Computed values

Formula, Space group, System, Functional, Remark, Result, expt.
Na2ZrI6, R-3, -, r2SCAN+rVV10, -, mean Bader charge (Na) 0.86 e; mean Bader charge (Zr) 2.06 e; mean Bader charge (I) -0.63 e, -
BaMn3(PO4)3, Imma, temp. 600 K, r2SCAN+U, -, lattice thermal conductivity within one 100 nm grain (a) 1.6 W/(m K); lattice thermal conductivity within one 100 nm grain (b) 1.2 W/(m K); lattice thermal conductivity within one 100 nm grain (c) 1.8 W/(m K), -
intermetallic Y2Co2Ag, P4/mbm, -, r²SCAN, -, states at the Fermi level 0.63 per eV per atom, -
LuAgSe2, P212121, -, a search for surface states (r2SCAN+rVV10), may differ on a face or cut of like energy, calculated reach of empty surface states into the gap 0.00 eV; calculated reach of filled surface states into the gap 0.00 eV; calculated part of the gap that surface states fill 0.00 eV, -
LuAuGe (lutetium gold germanide), P63mc, -, r²SCAN, -, "electrons per atom (filled shells, Lu 5d) 2.2; band centre from the Fermi level (filled shells, Lu 5d) -4.06 eV; electrons per atom (filled shells, Lu 4f) 14; band centre from the Fermi level (filled shells, Lu 4f) -6.12 eV; electrons per atom (filled shells, Au 5d) 9.5; band centre from the Fermi level (filled shells, Au 5d) -6.21 eV", -
Gd4Zr3O12 (gadolinium zirconium oxide), P-1, temp. 300 K, r²SCAN, -, lattice thermal conductivity 2.9 W/(m K); isotopically pure lattice thermal conductivity 2.9 W/(m K); lattice thermal conductivity in 100 nm grains 2.1 W/(m K); lattice thermal diffusivity 1.2 mm²/s; isochoric heat capacity 2.44 MJ/(m³ K); heat capacity weighted anharmonic linewidth percent of frequency 3.0, -
CuAlW2O8 (copper aluminum tungsten oxide), P2/c, -, r²SCAN, -, elastic constant (C46) -3.3 GPa, -
Mg2ZrTiIr2Zn2, P-4m2, -, GGA-PBEsol, -, elastic constant C33 180.7 GPa; elastic constant C44 77.34 GPa; Poisson's ratio (Hill average) 0.342; longitudinal speed of sound in a polycrystal 4.755 km/s; transverse speed of sound in a polycrystal 2.331 km/s; elastic Debye temperature 311.1 K, -
intermetallic V6NiIr, Pm-3, -, r²SCAN, -, states at the Fermi level per eV per atom of its element (V 3d) 0.97; states at the Fermi level per eV per atom of its element (Ni 3d) 1.02; states at the Fermi level per eV per atom of its element (Ir 5d) 0.18, -
HfTa5N6 (hafnium tantalum nitride), P-3m1, "neutral N_i, 48-atom supercell, referenced to the pure elements", HSE06, doubtful: it includes the strain energy of another functional's geometry, formation energy 3.2 eV, -
intermetallic Sc2Cu6Zn, P-3m1, -, r²SCAN, -, unscreened plasma energy of free electrons 4.76 eV; lowest plasmon 12.46 eV; plasmonic quality −ε1/ε2 at 633 nm 0.89; sunlight absorbed by an opaque piece 32 %; daylight through a 10 nm film 36 %; width of hyperbolic range 0.00 eV, -
La2O2(CO3), C2/c, -, r²SCAN, -, nearest neighbours (C–O) 1.28 Å; nearest neighbours (La–O) 2.39 Å, -
CaSe2O5, Pbca, interstitial H, r2SCAN with HSE06 band edges, -, zero phonon line (hole capture at charge 0) 2.49 eV; relaxation energy (hole capture at charge 0) 1.78 eV; mean phonon energy (hole capture at charge 0) 50 meV; classical barrier to nonradiative capture (hole capture at charge 0) 0.07 eV, -
intermetallic MgCoGa, P4122, "double counting: fixed, bands: pbesol, kelvin: 600", "PBEsol+DMFT at 600 K with a fixed double counting, paramagnetic", -, "paramagnet's gap by DMFT 0.0 eV; mass enhancement by DMFT 1.63; electronic heat capacity coefficient γ by DMFT, per formula unit 12.1 mJ/(mol K²); paramagnet's largest lasting local moment along one axis by DMFT 0.41 μB; largest instantaneous local moment along one axis by DMFT 1.41 μB", -
Pb4ZrTiO12 (lead zirconium titanium oxide), Cmmm, (100) surface plane, band alignment in G0W0 (on r2SCAN's bands), -, surface ionisation energy by G0W0 8.44 eV; surface electron affinity by G0W0 at the most stable face 6.29 eV, -
BaZrTiO5, C2/c, on the lattice of BaZrGeO5, r²SCAN, -, median energy of the optical transitions 8.286 eV, -
YInO3 (yttrium indium oxide), P63cm, "V_In, growth conditions most conducive to defect formation", r2SCAN with HSE06 band edges, -, formation energy with Fermi level at valence band top (charge +3) 2.69 eV; formation energy with Fermi level at valence band top (charge +1) 4.27 eV; formation energy with Fermi level at valence band top (charge 0) 5.45 eV; formation energy with Fermi level at valence band top (charge -2) 8.44 eV; formation energy with Fermi level at valence band top (charge -3) 10.70 eV, -
C3H8Cl4N2O2W, P21/c, -, r2SCAN+rVV10, -, mean Bader basin volume (N) 13.4 Å³; mean Bader basin volume (H) 5.8 Å³; mean Bader basin volume (W) 10.3 Å³; mean Bader basin volume (C) 7.4 Å³; mean Bader basin volume (O) 14.8 Å³; mean Bader basin volume (Cl) 30.3 Å³, -
Mg6GeO8, Fm-3m, "+1.6% (001) biaxial strain, out-of-plane dimension fixed", HSE06, doubtful: two programs disagree under PBEsol, hole mass (harmonic mean over directions) 1.357 m_e, -
CoS2(100) (Pa-3)/TiAl3(001) (I4/mmm) stack, -, -, r2SCAN+rVV10, -, work of separation 2.53 J/m²; shortest distance across 2.28 Å, -
NiAl4, Imma, -, r²SCAN, -, "spin polarisation of the current, negative for the minority spin 0.00 %; lowest plasma frequency of any direction 2.87 eV; highest plasma frequency of any direction 4.73 eV; resistivity times mean free path 22.7 10⁻¹⁶ Ω m²; resistivity times mean free path, along the best axis 16.7 10⁻¹⁶ Ω m²; resistivity times mean free path, along the worst axis 36.3 10⁻¹⁶ Ω m²", -
C7H17Br2MnNO4, P21, -, r2SCAN+rVV10, -, largest spin moment within a sphere 4.19 μB; mean spin splitting in the top 1 eV of filled states 0.001 eV; mean spin splitting in the bottom 1 eV of empty states 0.005 eV, -
intermetallic TiRh, P4/mmm, -, r²SCAN, -, formation energy -0.8 eV per atom, "TiRh (phase not stated): formation enthalpy = -143 kJ/mol, or -0.741 eV/atom (calorimetry at 1400 K, high-temperature mixing calorimetry)"
BaIn7, P4/mmm, -, r²SCAN, -, volume 30 Å³ per atom, -